Simulation summary

Cl₄HgTl₂ (space group Pbam) was studied in r2SCAN+rVV10, where its electron band mass equals 0.96 m_0.